Q: What does r²SCANh give for Li₆Mg₆GaAlP₈ (P-42m)?
A: The calculated band gap with spin-orbit coupling is 2.55 eV, the density is 2.16 g/cm³ and the energy above competing phases is 18 meV/atom.